Computed values

According to r2SCAN+rVV10, Fm-3m RbF(100) on I4/mmm Sr3Ti2O7(001) has a work of interfacial separation of 0.908 J m-2, a smallest cross-interface atomic separation of 2.60 Å and an interface dipole (ID) of -1.26 eV. At the r2SCAN+DMFT at 600 K with a fixed double counting level, Mn₄NiRhGaSi (space group Pmm2) (double counting: fixed, kelvin: 600) shows a magnetic-ion character at the poorer band edge in DMFT, set to 0 if gapless or if a wide band determines the gap of 0.00 %. According to GGA-PBEsol, LiAl₃Cu₁₂ (space group Im-3m) has a formation energy per atom of -0.2 eV/atom. At the r2SCAN+rVV10 level, NiRhSe₄ (space group P2/m) shows a R at λ = 450 nm of 50 %, a R at λ = 550 nm of 56 %, a R at λ = 633 nm of 58 % and a R at λ = 650 nm of 58 %. According to r²SCAN, Rb₂SnF₈ (space group C2/m) has an average partial charge on rubidium by Bader partitioning of 0.93 e, an average partial charge on tin by Bader partitioning of 2.81 e and an average partial charge on fluorine by Bader partitioning of -0.58 e. At the r2SCAN+rVV10 level, glassy GeSbSe (atomic ratio Ge:Sb:Se = 17:27:56) (remark: a learned potential made the glass) shows a density d of 5.00 g/cm3. According to r2SCAN+rVV10, NaNpPo₂ (space group R-3m) has an electron effective mass of 0.36 mₑ. According to r2SCAN+U, mawbyite (PbFe₂(AsO₄)₂(OH)₂) has a maximum atomic magnetic moment μ_max of 3.99 Bohr magnetons, a saturation magnetization of 0.00 T and a FM stabilisation energy against the most favourable competing order of -30 meV per magnetic atom. At the r2SCAN+rVV10 and PBEsol level, BaGdCuTe3 (space group Cmcm) shows a total (electronic + ionic) dielectric constant of 17. At the HSE level, a defect pair of nitrogen-site phosphorus and interstitial fluorine in wurtzite GaN (remark: F_i can rearrange into a lower defect) shows a binding energy Eb for p-type limit, EF = Ev (> 0 is attractive) of 3.28 eV, a binding energy Eb for EF = Ev + Eg/2 (> 0 is attractive) of 0.00 eV, a binding energy Eb for n-type limit, EF = Ec (> 0 is attractive) of 0.00 eV and a binding energy Eb for neutral defects (> 0 is attractive) of 0.55 eV. At the GGA-PBEsol level, InGa₂AsSb₂ (space group P3m1) ((0001) biaxial strain, ε = -2.4%) shows a calculated energy band gap of 0.0 eV. At the r2SCAN+rVV10 level, C₄H₃AgN₂O (space group P2₁/c) shows a hole DOS effective mass of 2.2 mₑ, an effective density of states in the valence band at 300 K of 7.9e+19 cm⁻³ and an energy separation between the two highest valence bands of 0.28 eV.